{"formula": "monoclinic Mg3Ni3MnO8", "sg": "C2/m, monoclinic", "xc": "r²SCAN+U", "bulk modulus [GPa]": 168}
{"formula": "rhombohedral GdFe3(BO3)4", "sg": "R32, rhombohedral", "xc": "r²SCAN+U", "bulk modulus [GPa]": 181}
{"formula": "trigonal In5GaAs3Bi3", "sg": "P3m1, trigonal", "xc": "PET-MAD-S 1.6 (machine-learned potential)", "bulk modulus [GPa]": 44}
{"formula": "hexagonal Ti2AgCuAl2", "sg": "P-6m2, hexagonal", "xc": "MACE-MPA-0 (machine-learned potential)", "bulk modulus [GPa]": 105}
{"formula": "tetragonal NbPdSi", "sg": "I4mm, tetragonal", "xc": "SevenNet-l3i5 (machine-learned potential)", "bulk modulus [GPa]": 174}
{"formula": "hexagonal Hf4AgHgN2", "sg": "P-6m2, hexagonal", "case": "superlattice, 1/1 stacking", "xc": "PET-OMAD-S (machine-learned potential)", "bulk modulus [GPa]": 150}
{"formula": "triclinic Pb8Cr7PoO32", "sg": "P1, triclinic", "xc": "r2SCAN", "bulk modulus [GPa]": 44}
{"formula": "orthorhombic Ti3VC3", "sg": "Cmcm, orthorhombic", "xc": "r2SCAN", "bulk modulus [GPa]": 214}
{"formula": "Sr2BiAs2", "sg": "P4/mbm", "xc": "r²SCAN+rVV10", "bulk modulus [GPa]": 49}
{"formula": "tetragonal Zr2In3", "sg": "P4/m, tetragonal", "xc": "r2SCAN", "bulk modulus [GPa]": 94}
{"formula": "Sc3SnO", "sg": "P4/mbm", "xc": "r2SCAN", "bulk modulus [GPa]": 103}
{"formula": "tetragonal NbNi2Al3", "sg": "P4/mmm, tetragonal", "xc": "r2SCAN", "bulk modulus [GPa]": 169}
{"formula": "rhombohedral BaSr8As6", "sg": "R-3, rhombohedral", "xc": "r²SCAN+rVV10", "bulk modulus [GPa]": 27}
{"formula": "cubic LiTiRhPb", "sg": "F-43m, cubic", "xc": "PBEsol", "bulk modulus [GPa]": 129}
{"formula": "monoclinic AlMoO3", "sg": "P21/m, monoclinic", "xc": "r²SCAN+U", "bulk modulus [GPa]": 126}
{"formula": "La2Ni2Ge2C", "sg": "C2/m", "xc": "r2SCAN", "bulk modulus [GPa]": 81}
{"formula": "monoclinic Li3FeO4", "sg": "P2/c, monoclinic", "xc": "r²SCAN+U", "bulk modulus [GPa]": 103}
{"formula": "hexagonal Ti3GeN2", "sg": "P63/mmc, hexagonal", "xc": "r2SCAN", "bulk modulus [GPa]": 210}
{"formula": "monoclinic C8H6AgN3O2", "sg": "P21/c, monoclinic", "xc": "r²SCAN+rVV10", "bulk modulus [GPa]": 18}
{"formula": "hexagonal Y2Rh9B6", "sg": "P6/mmm, hexagonal", "xc": "r2SCAN", "bulk modulus [GPa]": 220}
{"formula": "tetragonal CeRuSbO", "sg": "P4/nmm, tetragonal", "xc": "PBEsol", "bulk modulus [GPa]": 100}
{"formula": "Ti3Ir2PdGaAl2", "sg": "Amm2", "xc": "r2SCAN", "bulk modulus [GPa]": 182}
{"formula": "monoclinic SrMn3P2", "sg": "C2/m, monoclinic", "xc": "r2SCAN", "bulk modulus [GPa]": 46}
{"formula": "trigonal MgCd2F6", "sg": "P-31m, trigonal", "xc": "PBEsol", "bulk modulus [GPa]": 85}
{"formula": "monoclinic Ta2MoTe6", "sg": "C2/m, monoclinic", "xc": "r²SCAN+rVV10", "bulk modulus [GPa]": 37}
{"formula": "monoclinic La6SiAs2Te3", "sg": "C2/m, monoclinic", "xc": "r²SCAN+rVV10", "bulk modulus [GPa]": 64}
{"formula": "tetragonal Sc2Ru", "sg": "I4/mcm, tetragonal", "xc": "r2SCAN", "bulk modulus [GPa]": 101}
{"formula": "triclinic C3H10Cu2N14", "sg": "P-1, triclinic", "xc": "r²SCAN+rVV10", "bulk modulus [GPa]": 18}
{"formula": "tetragonal Ba3MgZn2", "sg": "P4/mmm, tetragonal", "xc": "r2SCAN", "bulk modulus [GPa]": 20}
{"formula": "Ti4Al2CO", "sg": "Pmma", "xc": "r2SCAN", "bulk modulus [GPa]": 158}
{"formula": "orthorhombic Sr3Pd3In", "sg": "Cmcm, orthorhombic", "xc": "r2SCAN", "bulk modulus [GPa]": 49}
{"formula": "hexagonal ScRh3B2", "sg": "P6/mmm, hexagonal", "xc": "r2SCAN", "bulk modulus [GPa]": 233}